First-principles data

KIF6 (space group R-3, #148), temperature: 300 by PET-OMAD, anharmonic (SCPH), at 300 K (on a structure that the potential relaxed and DFT didn't) => MLIP-based SCPH volume V at T = 300 K 18.12 Å3/atom, vibrational entropy at 300 K from SCPH with a machine-learning potential 280.8 J/(mol K)
rock-salt SrTe by DFT-PBEsol => average linear thermal expansion coefficient at 300 K 15.30 ×10⁻⁶ K⁻¹, Grüneisen constant γ at 300 K 1.458, constant-pressure heat capacity (Cp) at 300 K 49.92 J/(mol K), entropy at 298.15 K 91.74 J/(mol K)
Na5Lu6AuS12 (space group C2, #5) by r2SCAN, harmonic, at constant volume => harmonic vibrational heat capacity at 298 K calculated with r2SCAN 557 J/(mol K)
BePd2 (space group I4/mmm) by PET-OMAD-S (machine-learned potential) => entropy at 298.15 K 83.85 J/(mol K)
LiAlSiO4 (space group I-4, #82) by a learned potential, harmonic, at constant volume, on a structure that the potential relaxed and DFT didn't => harmonic heat capacity at 298 K by a learned potential 109.2 J/(mol K); vs experiment: LiAlSiO4 (β-eucryptite): heat capacity = 113.3 J/(mol K) (298 K)
TmRh2P2 (space group P-3m1, #164) by PBEsol, quasi-harmonic to first order, at constant pressure, with the electrons' part, if any => isobaric heat capacity Cp at 300 K (PBEsol) 115.0 J/(mol K)
rock-salt NaI by DFT-PBE => average linear thermal expansion coefficient at 300 K 46.48 ×10⁻⁶ K⁻¹, Grüneisen constant γ at 300 K 1.808, constant-pressure heat capacity (Cp) at 300 K 52.82 J/(mol K), entropy at 298.15 K 101.18 J/(mol K); vs experiment: linear thermal expansion coefficient = 45.5 10⁻⁶/K (293 K), Grüneisen parameter = 1.71 (283 K), heat capacity = 52.5 J/(mol K) (cubic, single crystal), standard entropy = 98.5 J/(mol K) (298 K)
γ-MoC (space group P-6m2), at 10 GPa by PET-OMAD-S (machine-learned potential) => lowest q = 0 optical phonon frequency ν_opt (minus sign if imaginary) 618.1 1/cm, average linear thermal expansion coefficient at 300 K 4.358 ×10⁻⁶ K⁻¹, linear thermal expansion coefficient perpendicular to the c axis at 300 K 4.396 ×10⁻⁶ K⁻¹, αc at 300 K 4.283 ×10⁻⁶ K⁻¹, Grüneisen constant γ at 300 K 1.640, constant-pressure heat capacity (Cp) at 300 K 34.68 J/(mol K); vs experiment: MoC (hexagonal) at ambient pressure: linear thermal expansion coefficient = 5.76 10⁻⁶/K; MoC (phase not stated) at ambient pressure: linear thermal expansion coefficient = 5.67 10⁻⁶/K (298 to 1273 K), heat capacity = 30.88 J/(mol K) (298.15 K)
C15 CaAl2 (space group Fd-3m) by PET-OMAD-S (machine-learned potential) => lowest q = 0 optical phonon frequency ν_opt (minus sign if imaginary) 149.5 1/cm, average linear thermal expansion coefficient at 300 K 10.65 ×10⁻⁶ K⁻¹, Grüneisen constant γ at 300 K 0.939, constant-pressure heat capacity (Cp) at 300 K 70.35 J/(mol K), entropy at 298.15 K 88.20 J/(mol K); vs experiment: standard entropy = 85.4 J/(mol K) (298 K)
ordered Cd0.5Zn0.5Se (space group R3m, #160) by DFT-PBEsol => lowest q = 0 optical phonon frequency ν_opt (minus sign if imaginary) 39.82 1/cm, average linear thermal expansion coefficient at 300 K 6.234 ×10⁻⁶ K⁻¹, Grüneisen constant γ at 300 K 0.676, constant-pressure heat capacity (Cp) at 300 K 47.96 J/(mol K), entropy at 298.15 K 79.38 J/(mol K)
La2U2O9 (space group P-3m1) by PBEsol, harmonic => PBEsol first phonon gap edge ratio (upper/lower, 1 if gapless) 1, harmonic ZPVE at the GGA-PBEsol level 57.1 meV/atom, S_vib (298 K, PBEsol) 287 J/(mol K), harmonic Cv(298 K) from PBEsol 264 J/(mol K)
Sc2Pt5Be2Al (space group P4/mbm, #127) by PBEsol, quasi-harmonic to first order, at constant pressure => isobaric heat capacity Cp at 300 K (PBEsol) 227 J/(mol K)